When NaCu(SO₄)F (C2/c) (element: O, hole: whole) is calculated with r2SCAN+U, with a whole hole, the energy of the first inflection point in the oxygen K-edge XANES from r²SCAN+U is 536.3 eV, the energy of the first peak in the r2SCAN+U O K-edge XANES is 531.51 eV, the absorption cross section at the first peak of the O K edge (r2SCAN+U) is 0.141 Mb and the r2SCAN+U energy of the oxygen K-edge absorption maximum is 538.4 eV.